With r2SCAN with HSE06 band edges, we obtain for the point defect Zr_La in LaTmO₃ (lanthanum thulium oxide) (Pnma) (in the growth that favours it most) a midgap formation energy of 0.40 eV.
With DFT (r2SCAN), we obtain for As₃Be₂Ge₂P (C2) a highest principal lattice thermal conductivity (LTC) at 300 K from an r2SCAN phonon BTE calculation of 41.84 W/(m·K) and a r2SCAN gain in phonon thermal conductivity at 300 K with all elements monoisotopic of 8.8 %.
With r2SCAN + SOC, we obtain for intermetallic VPd₅Zn (P4/mmm) a MAE per unit volume of 0.072 MJ/m³ and a magneto-crystalline anisotropy energy E_MCA of 0.048 meV per magnetic atom.
Calculations on Cs₂LiAgF₄ (cesium lithium silver fluoride) (I4̄) with hybrid DFT (HSE06) yield a computed direct band gap of 4.71 eV and a bandgap calculated with spin–orbit coupling (SOC) of 4.63 eV.